Simulation summary

Calculations on Fe4Al3 in I4/mmm, tetragonal with HSE06 yield an energy of formation of -0.2 eV/atom.
Calculations on ZrTi3C2 in Pm, monoclinic with LDA yield an energy of formation of -0.7 eV/atom.
With r2SCAN, we obtain for wurtz-stannite Li2CdSnS4 an energy of formation of -1.0 eV/atom.
With r2SCAN, we obtain for YNi3Zn2 in P6/mmm, hexagonal an energy of formation of -0.4 eV/atom.
With r2SCAN+rVV10, we obtain for SrBe2P2 in P-3m1, trigonal an energy of formation of -0.8 eV/atom.
With HSE06, we obtain for CsBrF6 (cesium hexafluorobromate) in R-3m, rhombohedral an energy of formation of -1.5 eV/atom.
With r2SCAN, corrected for spin-orbit coupling, we obtain for carlinite (thallium(I) sulfide) an energy of formation of -0.4 eV/atom. Experimentally, Tl2S (R-3) has a formation enthalpy of -97.1 kJ/mol, or -0.335 eV/atom (298 K).
With r2SCAN+rVV10, we obtain for CaTiCl6 in R-3, rhombohedral an energy of formation of -2.2 eV/atom.